According to DFT-r2SCAN, ScRuRhIn [Pmmm] has a volume of the conventional unit cell (4 atoms) of 65.16 Å³.
At the WC level, MnS [Cmc21] shows a volume of the conventional unit cell (Z = 4) of 155.3 Å³.
According to r²SCAN+U, orthorhombic V₄KO₁₀ [Pma2] has a volume of the conventional unit cell of 432.9 Å³ and a number of atoms in the cell of 30.
According to DFT-r2SCAN, orthorhombic In₄PdEu [Cmcm] has a volume of the conventional unit cell (24 atoms) of 574.1 Å³.